1. CaZrMn4Si4 in No. 123: r²SCAN N_3d(EF) of Ca in states/(eV·Ca atom) 0.16, N_4d(EF) of Zr in states/(eV·Zr atom) 0.43, N_3d(EF) of Mn in states/(eV·Mn atom) 0.56, N_3p(EF) of Si in states/(eV·Si atom) 0.10